First-principles data

Crystal & Space group & Theory & Result \\
\hline
Ba2AgSn2 & C2/m & r²SCAN & E_above_hull 36 meV atom⁻¹; atomisation energy per atom 3.35 eV per atom; N(E_F) 0.64 per eV per atom; Sommerfeld parameter γ from the bare DOS at E_F 7.55 mJ/(mol K²); calculated density 5.84 g/cc; ΔE_f with SOC -0.655 eV per atom \\
BaPtCd2 & Cmcm, no. 63 & r²SCAN & E_above_hull 0.0 meV atom⁻¹; atomisation energy per atom 3.06 eV per atom; N(E_F) 0.49 per eV per atom; Sommerfeld parameter γ from the bare DOS at E_F 4.60 mJ/(mol K²); calculated density 8.85 g/cc; ΔE_f with SOC -0.569 eV per atom \\
Ba2EuUO6 & P21/c & r²SCAN & E_above_hull 0.0 meV atom⁻¹; atomisation energy per atom 6.27 eV per atom; N(E_F) 1.07 per eV per atom; Sommerfeld parameter γ from the bare DOS at E_F 25.1 mJ/(mol K²); calculated density 7.43 g/cc; ΔE_f with SOC -3.421 eV per atom \\
ordered Mg0.5Zn0.5Pd2 & C2/m, no. 12 & r²SCAN & E_above_hull 37 meV atom⁻¹; atomisation energy per atom 3.76 eV per atom; N(E_F) 0.30 per eV per atom; Sommerfeld parameter γ from the bare DOS at E_F 2.13 mJ/(mol K²); calculated density 9.69 g/cc \\
Ca4TiTa3N8 & R-3m, no. 166 & r²SCAN & E_above_hull 21 meV atom⁻¹; atomisation energy per atom 6.20 eV per atom; N(E_F) 0.29 per eV per atom; Sommerfeld parameter γ from the bare DOS at E_F 11.0 mJ/(mol K²); calculated density 7.52 g/cc; ΔE_f with SOC -1.498 eV per atom \\
Ba2AlTe3O12 & R-3m, no. 166 & r²SCAN & E_above_hull 111 meV atom⁻¹; atomisation energy per atom 4.58 eV per atom; N(E_F) 0.12 per eV per atom; Sommerfeld parameter γ from the bare DOS at E_F 5.0 mJ/(mol K²); calculated density 5.60 g/cc; ΔE_f with SOC -1.866 eV per atom \\
Cr5CoIr6 & Immm & r²SCAN & E_above_hull 12 meV atom⁻¹; atomisation energy per atom 5.63 eV per atom; N(E_F) 0.77 per eV per atom; Sommerfeld parameter γ from the bare DOS at E_F 21.7 mJ/(mol K²); calculated density 15.2 g/cc; ΔE_f with SOC -0.220 eV per atom \\
Rb2HgCdSb2 & P-6m2, no. 187 & r2SCAN+rVV10 & E_above_hull 6 meV atom⁻¹; atomisation energy per atom 2.03 eV per atom; N(E_F) 0.017 per eV per atom; Sommerfeld parameter γ from the bare DOS at E_F 0.24 mJ/(mol K²); calculated density 5.56 g/cc; ΔE_f with SOC -0.490 eV per atom \\
Hf11Ga10 & I4/mmm, no. 139 & r²SCAN & E_above_hull 22 meV atom⁻¹; atomisation energy per atom 5.25 eV per atom; N(E_F) 0.46 per eV per atom; Sommerfeld parameter γ from the bare DOS at E_F 22.5 mJ/(mol K²); calculated density 11.36 g/cc; ΔE_f with SOC -0.566 eV per atom \\
RbMnZrSe3 & Cmcm & r2SCAN+rVV10 & E_above_hull 14 meV atom⁻¹; atomisation energy per atom 4.46 eV per atom; N(E_F) 0.28 per eV per atom; Sommerfeld parameter γ from the bare DOS at E_F 3.96 mJ/(mol K²); calculated density 5.00 g/cc \\
Ba3YAl8 & R3m & r²SCAN & E_above_hull 101 meV atom⁻¹; atomisation energy per atom 3.51 eV per atom; N(E_F) 0.41 per eV per atom; Sommerfeld parameter γ from the bare DOS at E_F 11.5 mJ/(mol K²); calculated density 4.11 g/cc \\
La2CoPtGe4 & Amm2 & r²SCAN & E_above_hull 0.0 meV atom⁻¹; atomisation energy per atom 5.06 eV per atom; N(E_F) 0.41 per eV per atom; Sommerfeld parameter γ from the bare DOS at E_F 7.76 mJ/(mol K²); calculated density 8.42 g/cc; ΔE_f with SOC -0.830 eV per atom \\
Ba2Pt6GaP & R-3m, no. 166 & r²SCAN & E_above_hull 19 meV atom⁻¹; atomisation energy per atom 5.30 eV per atom; N(E_F) 0.39 per eV per atom; Sommerfeld parameter γ from the bare DOS at E_F 9.2 mJ/(mol K²); calculated density 12.17 g/cc; ΔE_f with SOC -0.816 eV per atom \\
CrNi8Ir2 & C2/m, no. 12 & r²SCAN & E_above_hull 94 meV atom⁻¹; atomisation energy per atom 4.97 eV per atom; N(E_F) 1.09 per eV per atom; Sommerfeld parameter γ from the bare DOS at E_F 28.4 mJ/(mol K²); calculated density 11.93 g/cc; ΔE_f with SOC 0.021 eV per atom \\
alpha′-Ag3In & Pm-3m & r²SCAN & E_above_hull 13 meV atom⁻¹; atomisation energy per atom 2.79 eV per atom; N(E_F) 0.29 per eV per atom; Sommerfeld parameter γ from the bare DOS at E_F 2.76 mJ/(mol K²); calculated density 9.92 g/cc \\
RhGaAl2 & Cmcm, no. 63 & r²SCAN & E_above_hull 81 meV atom⁻¹; atomisation energy per atom 4.44 eV per atom; N(E_F) 0.28 per eV per atom; Sommerfeld parameter γ from the bare DOS at E_F 2.60 mJ/(mol K²); calculated density 6.23 g/cc \\